First-principles data

VAlO2 (space group R-3m) by PBEsol+DMFT => Sommerfeld coefficient γ 18.636 mJ/(mol K²)
B2 RuGa (space group Pm-3m) by r2SCAN => constant-volume heat capacity (Cv, 50 K) 12.8 J/(mol K), constant-volume heat capacity (Cv, 100 K) 31.4 J/(mol K), constant-volume heat capacity (Cv, 200 K) 43.8 J/(mol K), constant-volume heat capacity (Cv, 298 K) 47.0 J/(mol K), constant-volume heat capacity (Cv, 600 K) 49.2 J/(mol K), constant-volume heat capacity (Cv, 1000 K) 49.6 J/(mol K)
Y4RuGa12 (space group Im-3m) by ab initio molecular dynamics (r2SCAN, at a learned potential's melting point) => enthalpy of fusion from ab initio molecular dynamics 343 kJ/mol, volume change on melting 8.3 %, AIMD crystal volume at the calculated melting temperature 19.85 Å^3/atom, melt density from ab initio molecular dynamics at the calculated melting temperature 5.88 g/cm3, mean self-diffusion coefficient D of the liquid at the calculated melting temperature from ab initio molecular dynamics 1.1 10⁻⁵ cm²/s, electronic density of states at the Fermi energy, N(EF), in the molten state at the predicted melting temperature (ab initio MD) 0.48 per eV and atom
PdZrF6 (space group R-3) by r2SCAN => S_vib(50 K) 23.2 J/(mol K), S_vib(100 K) 70.4 J/(mol K), S_vib(200 K) 155.2 J/(mol K), S_vib(298 K) 219.2 J/(mol K), S_vib(600 K) 346.4 J/(mol K), S_vib(1000 K) 445.6 J/(mol K)
Mn3Fe (space group Pmm2) by r2SCAN => convex hull distance ΔE_hull 102 meV/atom, cohesive energy per atom 3.49 eV atom⁻¹, N(EF) 0.61 per eV per atom, bare Sommerfeld coefficient 5.76 mJ/(mol K²), D_calc 6.61 g/cm3
Eu3Cu8Sn4 (space group P63mc) by r2SCAN => convex hull distance ΔE_hull 15 meV/atom, cohesive energy per atom 3.71 eV atom⁻¹, N(EF) 0.53 per eV per atom, bare Sommerfeld coefficient 18.9 mJ/(mol K²), D_calc 8.44 g/cm3, ΔHf (incl. SOC) -0.335 eV atom⁻¹
YbPdGa2 (space group Cmcm) by r2SCAN => S_vib(50 K) 24.0 J/(mol K), S_vib(100 K) 66.4 J/(mol K), S_vib(200 K) 126.0 J/(mol K), S_vib(298 K) 164.0 J/(mol K), S_vib(600 K) 232.4 J/(mol K), S_vib(1000 K) 283.2 J/(mol K)
Ta2BS (space group P63/mmc) by r2SCAN => convex hull distance ΔE_hull 20 meV/atom, cohesive energy per atom 7.21 eV atom⁻¹, N(EF) 0.28 per eV per atom, bare Sommerfeld coefficient 2.64 mJ/(mol K²), D_calc 11.98 g/cm3, ΔHf (incl. SOC) -0.941 eV atom⁻¹